Simulation summary

At the r2SCAN level, K2CuC2O6 (Fdd2, orthorhombic) shows a volume of the conventional unit cell (Z = 8) of 1232 Å³.
At the r2SCAN+rVV10 level, C18H12Dy2O14 (P-1, triclinic) shows a volume of the conventional unit cell of 488.1 Å³ and a number of atoms in the cell of 46.
According to r2SCAN+rVV10, AgCu7O4 (P2/m) has a volume of the conventional unit cell (12 atoms) of 159.2 Å³.
According to r2SCAN, La2Pd2In (P4/mbm, tetragonal) has a volume of the conventional unit cell (10 atoms) of 248.6 Å³.